First-principles data

Q: What does HSE06 hybrid DFT give for the TlRuF6 (11-20) surface in R-3m, No. 166 (7.7 Å slab) (remark: doubtful: it includes the strain energy of another functional's geometry)?
A: The surface energy γ is 0.04 J/m².

Task: estimate the r2SCAN meta-GGA result for Hf7B6CN2 in Cmmm.
Answer: cell volume per atom 11.4 Å^3/atom

Task: estimate the r2SCAN+rVV10 result for InRb4Ge3Br12 in Im-3m, No. 229.
Answer: density of states at the Fermi level 0.095 per eV per atom

Q: What does r2SCAN meta-GGA give for Sc8CAs3S3 in R-3m, No. 166?
A: The C_abs/V of a small sphere in water (400–700 nm) is 12 μm²/μm³ and the C_abs/V of a small sphere in water (700–1350 nm) is 14 μm²/μm³.

Task: estimate the r2SCAN meta-GGA result for the Al4Ga2Ba (100) surface in Cmmm, No. 65 (9.0 Å slab).
Answer: mean nearest-neighbor separation 2.719 Å, distance between the top and bottom atomic planes of the slab 7.041 Å and min. internuclear distance 2.502 Å

Q: What does r2SCAN meta-GGA give for Pt2CoSc in P4/mmm, No. 123?
A: The unscreened Drude plasma energy is 4.38 eV, the position of the lowest plasmon resonance is 12.41 eV, the αs (opaque sample) is 44 %, the luminous transmittance T_lum for a 10 nm thin film is 14 % and the ⟨ε2^inter⟩ (800–2500 nm) is 23.

Q: What does r2SCAN meta-GGA give for Cu4Pt2Sr3 in C2/m, No. 12?
A: The Fermi-level density of states g(EF) in the presence of SOC is 0.33 per eV per atom.

Q: What does G0W0@r2SCAN give for MgCN2 in R-3m, No. 166 (start: r²SCAN)?
A: The minimum over k of Ec(k) − Ev(k) in r2SCAN-based G0W0 is 7.17 eV and the offset of the smallest direct gap above the band gap in G0W0 starting from r2SCAN is 0.41 eV.

Task: estimate the r2SCAN meta-GGA result for RhCu3Al4 in P4/mmm.
Answer: unscreened plasma frequency 5.66 eV, RMS Fermi velocity 7.04 ×10⁵ m/s, bulk resistivity × electron mean free path 12.7 ×10⁻¹⁶ Ω m², lowest Drude plasma frequency 4.95 eV, maximum plasma frequency 5.98 eV and electrical resistivity times electron mean free path (ρ·λ) for transport along the best axis 12.3 ×10⁻¹⁶ Ω m²

Task: estimate the HSE06 hybrid DFT result for C5H11GdO8 in P21/m.
Answer: computed smallest valence-to-conduction band separation at the same k-point 6.89 eV

Task: estimate the r2SCAN meta-GGA result for γ-Y2Si2O7 in P21/c.
Answer: depth of the in-gap state of the self-trapped hole 2.15 eV and EST (hole) 0.797 eV

Q: What does RPBE give for Li2Pt2In in R-3m (remark: +0.00 eV on another face)?
A: The ΔE_O (RPBE) is 0.51 eV.